DFT results

- Y3Pt4Ga2 in C2/m: r2SCAN meta-GGA states at the Fermi level 0.49 per eV per atom
- Cu2HgGeTe3S in Cm: r²SCAN+rVV10 states at the Fermi level 0.016 per eV per atom
- Sr2CuIn3 in Cm: r2SCAN meta-GGA states at the Fermi level 0.60 per eV per atom
- SrNi3B in Imma: r2SCAN meta-GGA states at the Fermi level 0.39 per eV per atom
- SrPtZn2 in Cmcm: r2SCAN meta-GGA states at the Fermi level 0.47 per eV per atom
- Sr2CuAu3Zn4 in P-4m2: r2SCAN meta-GGA states at the Fermi level 0.41 per eV per atom
- Sr2YNi9 in R-3m: r2SCAN meta-GGA states at the Fermi level 0.62 per eV per atom
- Cu6TiMoSe8 in P-42m: r2SCAN meta-GGA states at the Fermi level 0.12 per eV per atom
- Sr2Pd3In5 in Cmc21: r2SCAN meta-GGA states at the Fermi level 0.48 per eV per atom
- TaCoGa in P-6m2: r2SCAN meta-GGA states at the Fermi level 0.54 per eV per atom
- CaTiRuO6 in P-3: r2SCAN meta-GGA states at the Fermi level 0.46 per eV per atom
- Sr2Au3Ge in Pmm2: r2SCAN meta-GGA states at the Fermi level 0.34 per eV per atom
- TiNiIrZn in F-43m: r2SCAN meta-GGA states at the Fermi level 0.66 per eV per atom
- Ti2Pd2Cu2GaAl in P-4m2: r2SCAN meta-GGA states at the Fermi level 0.44 per eV per atom
- TmCo12B6 in R-3m: r2SCAN meta-GGA states at the Fermi level 0.60 per eV per atom
- Sr4Ca3Mg in P4/mmm: r2SCAN meta-GGA states at the Fermi level 1.19 per eV per atom
- CoPt3 in C2/m: r2SCAN meta-GGA states at the Fermi level 0.97 per eV per atom
- La2Rh3IrSn4 in P-4m2: r2SCAN meta-GGA states at the Fermi level 0.63 per eV per atom
- Lu5Ir2 in C2/c: r2SCAN meta-GGA states at the Fermi level 0.74 per eV per atom
- BaSr2RuO5 in Immm: r2SCAN meta-GGA states at the Fermi level 0.10 per eV per atom
- Ta2SnB in P63/mmc: r2SCAN meta-GGA states at the Fermi level 0.48 per eV per atom
- La8RhIr5 in I-4: r2SCAN meta-GGA states at the Fermi level 0.65 per eV per atom
- Ba3Au2Al4 in C2/m: r2SCAN meta-GGA states at the Fermi level 0.62 per eV per atom
- VRhIrGa in I-4m2: r2SCAN meta-GGA states at the Fermi level 0.54 per eV per atom